| Crystal | Symmetry | System | Functional | Remark | Result |
|---|---|---|---|---|---|
| FrMg4Bi2Sb | P4/mmm | - | r²SCAN+rVV10 | - | calculated lowest direct bandgap 1.20 eV; calculated E_g^SOC 0.67 eV; calculated minimum direct band gap with spin-orbit coupling 0.70 eV |
| InAsS3 | Pnma | (001) surface, ending in S over As, from the bulk band edges | DFT-HSE06 | - | surface EA 4.94 eV |
| aluminate sodalite Ca₄Al₆O₁₂S | - | - | DFT-r2SCAN | - | ∂E_g/∂p 63.9 meV/GPa; calculated ∂E_g/∂(ln V) -6.11 eV; calculated slope of the minimum direct gap vs. ln(V/V_0) -6.11 eV; bulk modulus 95.6 GPa |
| Nb2Cr3Al | R-3m | - | DFT-r2SCAN | - | magnitude of e²qQ/h at the Cr site 9.64 MHz; max. NQR freq. (Cr) 4.82 MHz; V_zz(Al) -1.67 ×10²¹ V/m²; EFG asymmetry parameter η at the Al site 0.00; magnitude of e²qQ/h at the Al site 5.90 MHz; max. NQR freq. (Al) 1.77 MHz |
| SrOsSi | P4/nmm | - | G₀W₀@r²SCAN | - | τ_e at 2 eV (G₀W₀) 4.0 fs; inelastic mean free path (IMFP) of 2 eV electrons from G₀W₀ 1.6 nm; inelastic mean free path (IMFP) of 5 eV electrons from G₀W₀ 0.6 nm; G0W0 hole lifetime at 2 eV 3.4 fs; hot-hole inelastic mean free path λ_h at 2 eV from one-shot GW 1.02 nm |
| orthorhombic AgSnCrSe₃ | Cmcm, #63 | (010) surface plane, 14.4 Å film | PBEsol+DMFT | - | highest long-lived on-site d-electron moment in the paramagnetic (PM) phase 3.339 μ_B; maximum instantaneous local moment of a d shell 3.542 μ_B |
| Pd5Zn | Cmmm | - | DFT-r2SCAN | - | σ_abs/V for a small spherical nanoparticle in water at λ = 400–700 nm 17 μm²/μm³; σ_abs/V for a small spherical nanoparticle in water at λ = 700–1350 nm 3.2 μm²/μm³ |
| rhombohedral LaPd₄GaAl₂ | R3̄m, #166 | - | DFT-r2SCAN | - | worst-axis resistivity scaling figure of merit ρ_0 × λ 25.5 ×10⁻¹⁶ Ω m² |
| rhombohedral Hf₃Fe₈Ge | R3m, #160 | - | r²SCAN + SOC | - | magnetic anisotropy energy (MAE) -0.033 meV per magnetic atom; spin part of the magnetisation 1.10 T |
| tetragonal TiFe₄Si₃ | P4/mmm, #123 | at 600 K | DFT-r2SCAN | - | lattice thermal conductivity 20 W/(m·K); isotopically pure lattice thermal conductivity 21 W/(m·K); polycrystalline lattice thermal conductivity (100 nm grain size) 17 W/(m·K); phononic thermal diffusivity 5.5 mm²/s; isochoric heat capacity Cv 3.69 MJ/(m³ K); heat-capacity-weighted anharmonic phonon linewidth as a percentage of frequency 0.64 |
| CrVO4-type indium(III) phosphate | - | F-on-O substitution, site 8f at 0 0.25 0.06 | r²SCAN with HSE06 band edges | further charges may be stable | free-to-bound emission linewidth at 300 K (hole capture in charge state 0) 0.81 eV |
| orthorhombic NaAg₃F₄ | Pmmn, #59 | - | DFT-r2SCAN | - | Na–F nearest-neighbor distance 2.18 angstrom; Ag–F nearest-neighbor distance 2.33 angstrom |
| wurtzite GaN | P63mc | Li on Ga's site next to Mg on Ga's site | DFT-r2SCAN | the host may rearrange around Li_Ga–Mg_Ga(0) | (0/-) CTL above the VBM 0.15 eV |
| Ca2Pd4InSn3 | P-4m2 | - | DFT-r2SCAN | - | magnitude of e²qQ/h at the In site 82.8 MHz; max. NQR freq. (In) 13.8 MHz |
| orthorhombic Ca₆Ag₅Sn | Immm, #71 | - | DFT-r2SCAN | - | spectral width of the indefinite-permittivity range 0.00 eV; mean interband ε″ (800–2500 nm) 30 |
| In₂V₀.₆₂₅Ti₀.₃₇₅O₅ | Pna2₁, #33 | randomly substituted solid solution | r²SCAN+U | - | average sphere-integrated spin moment magnitude per V atom 0.75 μ_B |